{"formula": "fcc Ir", "sg": "Fm-3m", "xc": "vdW-DF-C09", "volume of the unit cell (4 atoms) [Å³]": 56.67}
{"formula": "AsGaIn₃Sb₃", "sg": "Pmm2, no. 25", "xc": "PBEsol", "volume of the unit cell [Å³]": 251.6, "number of formula units Z": 1, "volume per atom [Å³]": 31.45}
{"formula": "STl₂", "sg": "R3, no. 146", "xc": "AM05", "volume of the unit cell (hexagonal axes, 81 atoms) [Å³]": 2429, "volume per atom [Å³]": 29.99}
{"formula": "K₄P₂Zn", "sg": "R3̄m, no. 166", "xc": "HSE06+D3", "volume of the unit cell (hexagonal axes, 21 atoms) [Å³]": 674.5, "volume per atom [Å³]": 32.12}